DFT results

When CsRb₂Ag₃Sb₂ (space group R3̄m) is calculated with derived from HSE06, and from the study of doping limits (r²SCAN+rVV10, against HSE06's band edges), the width of the Fermi-level window between the doping limits is 2.28 eV.